First-principles data

| Crystal | Symmetry | Theory | Result |
|---|---|---|---|
| Ti2AlC MAX phase | P63/mmc | RPBE | cell volume V 114.2 Å³; number of formula units Z 2 |
| ScB2N3 | P3m1 | rev-vdW-DF2 | cell volume V 110.9 Å³; number of formula units Z 2 |
| gamma-titanium aluminide | P4/mmm | PBE | cell volume V (Z = 1) 32.47 Å³ |
| Cu8Ge | I4/mmm | revTPSS | cell volume V 209.0 Å³; number of formula units Z 2 |
| Cu3Au-type MnNi3 | - | MACE-MPA-0 (machine-learned potential) | cell volume V (4 atoms) 45.77 Å³ |
| RbK2Cu3P2 | R-3m | OFR2 | cell volume V (hexagonal axes) 552.2 Å³; number of atoms in the cell 24; volume per atom 23.01 Å³ |
| Y2Th5O13 | P1 | r2SCAN | cell volume V (Z = 1) 300.0 Å³; volume per atom 15.00 Å³ |
| RuIrNi2Al4 | Pmm2 | AM05 | cell volume V (Z = 1) 100.4 Å³ |